Computed values

formula	space group	system	functional	result
SrGeOS	Pbcm	at 600 K	r2SCAN meta-GGA	lattice thermal conductivity along the a axis 1.2 W m-1 K-1; κL along b 1.9 W m-1 K-1; LTC along the c-axis 4.7 W m-1 K-1
Cs3Rb2AuSbP	R3m	-	mBJ	calculated minimum direct band gap 1.840 eV
La4NS3	I4/mmm	-	r2SCAN meta-GGA	La-5d N(EF) per eV per La atom 0.66; La-4f N(EF) per eV per La atom 0.14; N-2p N(EF) per eV per N atom 0.063; S-3p N(EF) per eV per S atom 0.050
C9H14ClN3O3	P2_1	-	r²SCAN+rVV10	N 2p PDOS per atom integrated over occupied states 3.4; band center ε_2p − E_VBM of occupied N states -5.54 eV; Cl 3p PDOS per atom integrated over occupied states 5.7; band center ε_3p − E_VBM of occupied Cl states -0.43 eV